Calculated properties

Task: estimate the HSE06 + spin-orbit coupling result for electrons in the conduction band of rhombohedral NaScS₂ (R3̄m, No. 166).
Answer: Seebeck coefficient at 600 K (doping 1e+18 per cm³) -658 μV/K, Seebeck coefficient at 600 K (doping 1e+19 per cm³) -460 μV/K, Seebeck coefficient at 600 K (doping 1e+20 per cm³) -266 μV/K and Seebeck coefficient at 600 K (doping 1e+21 per cm³) -104 μV/K

Q: What does r2SCAN + spin-orbit coupling give for electrons in the conduction band of cubic SrPd₃O₄ (Pm3̄n, No. 223) (remark: The undoped crystal's own electrons and holes change the coefficient by 10 μV/K or more up to 10²⁰ per cm³ at 300 K, up to 10²¹ at 600 K and up to 10²¹ at 900 K, and the second set's often at heavier doping and lower temperature too. Those values, of which some even have their sign reversed, hang on the overlap, and on giving electrons and holes the same relaxation time. r2SCAN can close a real gap)?
A: The highest power factor over relaxation time (300 K) is 11 ×10¹⁰ W/(m K² s), the highest power factor over relaxation time (600 K) is 11 ×10¹⁰ W/(m K² s) and the highest power factor over relaxation time (900 K) is 6.3 ×10¹⁰ W/(m K² s).

Task: estimate the r2SCAN+rVV10 result for cubic GaSb(110) deposited on cubic InAs(110).
Answer: work of separation 1.39 J/m², shortest distance across 2.45 Å and interface dipole 0.00 eV

Q: What does r2SCAN give for monoclinic Ti₂Te (C2/m, No. 12)?
A: The states at Fermi level with spin-orbit coupling is 0.62 per eV per atom.

Task: estimate the r2SCAN+rVV10 result for amorphous Ge₂₃Se₇₇ (remark: a learned potential made the glass; its conductivities tend to be high).
Answer: Cahill-Pohl minimum thermal conductivity at 300 K 0.24 W/(m K), Cahill-Pohl minimum thermal conductivity at high temperature 0.25 W/(m K), longitudinal speed of sound 2.10 km/s and transverse speed of sound 1.13 km/s

Q: What does r2SCAN+rVV10 give for orthorhombic Ir₂VO₇ (Pna2₁, No. 33)?
A: The volume is 10.4 Å³/atom.

Q: What does r2SCAN give for rhombohedral Ca₂Pd₆P (R3̄m, No. 166)?
A: The resistivity times mean free path along worst axis is 24.0 ×10⁻¹⁶ Ω m².

Task: estimate the r2SCAN+rVV10 result for SiSe (Cmc21) (at 300 K).
Answer: lattice thermal conductivity within one 100 nm grain (a) 10 W/(m K), lattice thermal conductivity within one 100 nm grain (b) 0.62 W/(m K) and lattice thermal conductivity within one 100 nm grain (c) 11 W/(m K)

Q: What does r2SCAN give for orthorhombic Ti₆Nb₅Au (Immm, No. 71)?
A: The density is 7.62 g/cm³.

Q: What does r2SCAN give for tetragonal Au₃In (I4/mmm, No. 139)?
A: The shear modulus is 18.0 GPa, the Young's modulus is 51.7 GPa, the Poisson ratio is 0.43, the density is 15.9 g/cm³, the hydrostatic bulk modulus is 128 GPa and the universal anisotropy index is 0.50.

Q: What does HSE06 give for NaSc(HPO4)2 (Cc)?
A: The calculated band gap is 7.11 eV.

Task: estimate the r2SCAN result for orthorhombic SrAgAu₂Ge (Imm2, No. 44).
Answer: unscreened plasma energy of free electrons 4.97 eV, least unscreened plasma energy over polarisations 4.51 eV, lowest plasmon 10.73 eV, plasmonic quality −ε1/ε2 at 633 nm 0.29, sunlight absorbed by an opaque piece 40 % and daylight through a 10 nm film 32 %

Q: What does r2SCAN+rVV10 give for rhombohedral LiSn₃I₈ (R3̄m, No. 166)?
A: The field gradient Vzz (Li) is -0.01 ×10²¹ V/m², the field gradient Vzz (Sn) is 3.92 ×10²¹ V/m² and the field gradient's asymmetry (Sn) is 0.11.

Task: estimate the r2SCAN result for hexagonal HfTi₂ (P6/mmm, No. 191).
Answer: calculated band gap 0.00 eV

Q: What does r2SCAN+rVV10 give for trigonal Zr₃Br₂Cl₄ (P3m1, No. 156)?
A: The mean electron mass is 0.82 m_e.

Q: What does r2SCAN+rVV10 give for monoclinic Cs₂Rb₃KCl₆ (C2/m, No. 12)?
A: The energy of formation is -2.27 eV/atom.